TiZrHf2N4 (P2/m, no. 10) by DFT (r2SCAN) => states at Fermi level with spin-orbit coupling 0.35 per eV per atom, cohesive energy with spin-orbit coupling 7.06 eV/atom
RuPbF6 (R-3, no. 148) by DFT (r2SCAN) (remark: doubtful: the run may have ended in a false, metastable or unconverged electronic or spin state) => lowest optical phonon at the zone centre (negative if imaginary) -956.0 cm⁻¹
PtSnS4 (P-4m2, no. 115), +3% axial strain along [001] at fixed cross-section by DFT (r2SCAN) => energy relative to the unstrained cell 4.538 meV/atom, uniaxial stress, positive in tension 2.263 GPa
P63/mmc LaSeF(10-12) on P63/mmc YSF(0001), fit 4 by r2SCAN+rVV10 => work of separation 1.32 J/m², shortest distance across 2.30 Å, interface dipole -1.28 eV
amorphous LaAlO3, Zr on La's site, mean over sites, Fermi level at the valence band's top, against ω-Zr and double hcp La by DFT (r2SCAN) (remark: the same calculation in HSE06 failed its lab check; a learned potential made the glass) => formation energy (charge +1) -1.69 eV, formation energy (charge 0) 1.98 eV, formation energy (charge -1) 5.97 eV
ZnIr5Mg6 (Cmmm, no. 65) by DFT (r2SCAN) => permittivity at 633 nm (ε1) -11, permittivity at 633 nm (ε2) 18
VF5 (vanadium(V) fluoride) (Pnma, no. 62) by r2SCAN+rVV10 shifted to the HSE06 gap => onset of direct absorption at 1 per μm 4.88 eV, theoretical onset above band gap 0.10 eV, onset of direct absorption at 10 per μm 5.39 eV, direct absorption at 589 nm 0.00 per μm, efficiency of an ideal solar cell 0.5 μm thick by direct absorption 0.0 %
IrRhTiSc (F-43m, no. 216) by DFT (r2SCAN) => volume 15.7 Å³/atom
Sc2La2Sb2P (100) (I4/mmm, no. 139), 7.2 Å thin film by hybrid DFT (HSE06) => work function 3.22 eV
TaKSBr4 (C2, no. 5) by hybrid DFT (HSE06) => theoretical least direct gap 3.02 eV, theoretical band gap with spin-orbit coupling 2.80 eV, theoretical least direct gap with spin-orbit coupling 2.98 eV
VGeSb (P4/nmm, no. 129) by DFT (r2SCAN) => electrons per atom (filled shells, V 3d) 4.1, band centre from the Fermi level (filled shells, V 3d) -1.79 eV, electrons per atom (filled shells, Ge 4s) 1.3, band centre from the Fermi level (filled shells, Ge 4s) -9.26 eV, electrons per atom (filled shells, Ge 4p) 2.8, band centre from the Fermi level (filled shells, Ge 4p) -4.38 eV
Ga3Rh2Mg3 (Cmcm, no. 63) by DFT (r2SCAN) => colour CIELAB (L*) 77, colour CIELAB (a*) 2, colour CIELAB (b*) -1, colour CIELAB (C*) 2